First-principles data

r²SCAN gives CsSnCl3 in Pna21 a conventional cell volume of 702.6 Å³ and a number of formula units Z of 4.
r²SCAN predicts that IrRhAl2 in P4/mmm has a unit cell volume of 53.72 Å³ and a number of atoms in the cell of 4.
GGA-PBE predicts that intermetallic Nb3Fe8Ga in P3m1 has a unit cell volume of 154.8 Å³ and a number of atoms in the cell of 12.
r²SCAN gives silver fluoride (Ag3F8) in P21/c a unit cell volume (Z = 2) of 299.4 Å³.
r²SCAN predicts that Nb4AlC3 MAX phase has a unit-cell volume of 207.3 Å³ and a number of atoms in the cell of 16.
r²SCAN predicts that tin mercury zinc telluride (SnHgZnTe3) in Cm has a unit cell volume of 418.4 Å³ and a number of formula units Z of 2.
PBEsol+D3 predicts that InTe in P63/mmc has a volume of the unit cell (8 atoms) of 270.1 Å³.
SevenNet-0 (machine-learned potential) gives intermetallic Co2NiGa3 in P-3m1 a conventional cell volume of 144.7 Å³, a number of atoms in the cell of 12 and a volume per atom of 12.06 Å³.
GGA-PBE predicts that yttrium thallium zinc phosphide (Y3TlZnP4) in P-43m has a cell volume V of 273.1 Å³ and a number of formula units Z of 1.
PET-OMat-S (machine-learned potential) gives intermetallic MoRu2Al6 in Fmmm a unit-cell volume of 523.2 Å³ and a number of atoms in the cell of 36.
PET-MAD-S 1.6+D3(BJ) (machine-learned potential) gives indium aluminum oxide (InAlO3) in R3c a conventional cell volume (hexagonal axes, 30 atoms) of 302.6 Å³ and a volume per atom of 10.09 Å³.
PET-OMAD-S (machine-learned potential) predicts that Si2Ge3 in Imma has a unit cell volume of 430.2 Å³ and a number of formula units Z of 4.
r²SCAN predicts that C14 Laves phase TiFe2 (remark: doubtful) has a unit cell volume (12 atoms) of 159.2 Å³.
OFR2 gives tetragonal mercury oxide a cell volume (Z = 2) of 57.22 Å³.
GGA-PBEsol gives CdHgZn2S4 in Pm a volume of the conventional unit cell of 175.7 Å³ and a number of atoms in the cell of 8.
r²SCAN predicts that rubidium zinc indium phosphide (RbZnIn2P3) in Ama2 has a unit cell volume (Z = 4) of 728.6 Å³.
DFT-LDA predicts that cesium aluminum bismuth hydride (CsAlBiH) in P3m1 has a volume of the conventional unit cell of 112.2 Å³ and a number of formula units Z of 1.
r2SCAN+rVV10 gives Ag16Cd7TcSi8Te8Se24 in Cm a unit cell volume of 3370 Å³, a number of atoms in the cell of 128 and a volume per atom of 26.33 Å³.
r²SCAN gives Au5Ag4Bi in P3m1 a unit cell volume (10 atoms) of 210.7 Å³.
PET-MAD-S 1.6 (machine-learned potential) gives elemental manganese (Mn) in Cmcm a unit cell volume (16 atoms) of 167.9 Å³ and a volume per atom of 10.49 Å³.
HSE predicts that cubic perovskite RbMgF3 in Pm-3m has a unit cell volume (Z = 1) of 68.05 Å³.
PET-OMat-S (machine-learned potential) gives intermetallic TaV2Rh3Ni6 in C2/m a unit cell volume of 299.5 Å³ and a number of formula units Z of 2.
r²SCAN predicts that Rb2SiSb2 in Ibam has a unit cell volume of 790.4 Å³, a number of formula units Z of 4 and a volume per atom of 39.52 Å³.
r2SCAN+rVV10 predicts that Cs2Sn2Se2S3 in R3 has a unit cell volume (hexagonal axes) of 1901 Å³ and a number of formula units Z of 6.